orthorhombic AuCs3Ge4 in Pmmn by r2SCAN → electron effective mass m_n* (density of states) 1.2 m₀, effective conduction band density of states (300 K) 3.3e+19 cm^-3, gap to the next-higher conduction band 0.00 eV, hole eff. mass 0.53 m₀, hole DOS mass m_dh 3.6 m₀, N_v at 300 K 1.7e+20 cm^-3
monoclinic BBiS4Sn in P21 by r²SCAN+rVV10 → electron effective mass m_n* (density of states) 0.95 m₀, effective conduction band density of states (300 K) 2.3e+19 cm^-3, gap to the next-higher conduction band 0.40 eV, hole eff. mass 1.3 m₀, hole DOS mass m_dh 2.2 m₀, N_v at 300 K 8e+19 cm^-3
tetragonal H8K3Tc in I-42m by r2SCAN → electron effective mass m_n* (density of states) 1.5 m₀, effective conduction band density of states (300 K) 4.6e+19 cm^-3, gap to the next-higher conduction band 1.09 eV, hole eff. mass 14 m₀, hole DOS mass m_dh 20 m₀, N_v at 300 K 2.3e+21 cm^-3
monoclinic C2H2KN5O2 in P21/c by r²SCAN+rVV10 → electron effective mass m_n* (density of states) 19 m₀, effective conduction band density of states (300 K) 2.1e+21 cm^-3, gap to the next-higher conduction band 0.00 eV, hole eff. mass 31 m₀, hole DOS mass m_dh 20 m₀, N_v at 300 K 2.2e+21 cm^-3
hexagonal MgSe2Zr in P63/mmc by r2SCAN → electron effective mass m_n* (density of states) 2.6 m₀, effective conduction band density of states (300 K) 1.1e+20 cm^-3, gap to the next-higher conduction band 0.62 eV, hole eff. mass 0.49 m₀, hole DOS mass m_dh 1.9 m₀, N_v at 300 K 6.7e+19 cm^-3
monoclinic F8H2PbRh in C2/m by r²SCAN+rVV10 → electron effective mass m_n* (density of states) 11 m₀, effective conduction band density of states (300 K) 9.4e+20 cm^-3, energy of the next same-spin conduction band above the lowest conduction band 2.00 eV, hole eff. mass 2.4 m₀, hole DOS mass m_dh 4.7 m₀, N_v at 300 K 2.5e+20 cm^-3
monoclinic MgO7P2V in P21/c by r²SCAN+U → electron effective mass m_n* (density of states) 0.51 m₀, effective conduction band density of states (300 K) 9.2e+18 cm^-3, energy of the next same-spin conduction band above the lowest conduction band 0.48 eV, hole DOS mass m_dh 31 m₀, N_v at 300 K 4.4e+21 cm^-3, energy offset ΔE to the next same-spin valence band 0.00 eV
Rb2BaTa2O7 in I4/mmm by r2SCAN → electron effective mass m_n* (density of states) 1.1 m₀, effective conduction band density of states (300 K) 3.1e+19 cm^-3, gap to the next-higher conduction band 0.08 eV, hole eff. mass 3.8 m₀, hole DOS mass m_dh 7.0 m₀, N_v at 300 K 4.7e+20 cm^-3
hexagonal Ag2Ba2PSb in P-6m2 by r²SCAN+rVV10 → electron effective mass m_n* (density of states) 1.1 m₀, effective conduction band density of states (300 K) 2.8e+19 cm^-3, gap to the next-higher conduction band 0.06 eV, hole eff. mass 0.20 m₀, hole DOS mass m_dh 0.40 m₀, N_v at 300 K 6.5e+18 cm^-3
ScF3 in P6/mmm by r2SCAN → electron effective mass m_n* (density of states) 3.9 m₀, effective conduction band density of states (300 K) 2e+20 cm^-3, gap to the next-higher conduction band 0.04 eV, hole eff. mass 4.1 m₀, hole DOS mass m_dh 11 m₀, N_v at 300 K 9.7e+20 cm^-3
tetragonal Na2O6TiW in P4mm by r2SCAN → electron effective mass m_n* (density of states) 1.4 m₀, effective conduction band density of states (300 K) 4e+19 cm^-3, gap to the next-higher conduction band 0.80 eV, hole eff. mass 1.7 m₀, hole DOS mass m_dh 4.4 m₀, N_v at 300 K 2.3e+20 cm^-3
triclinic CoOs(NH3)6(SCN)6 in P-1 by r²SCAN+rVV10 → electron effective mass m_n* (density of states) 8.7 m₀, effective conduction band density of states (300 K) 6.4e+20 cm^-3, energy of the next same-spin conduction band above the lowest conduction band 1.66 eV, energy separation to the opposite-spin conduction band minimum 1.68 eV, hole eff. mass 41 m₀, hole DOS mass m_dh 9.5 m₀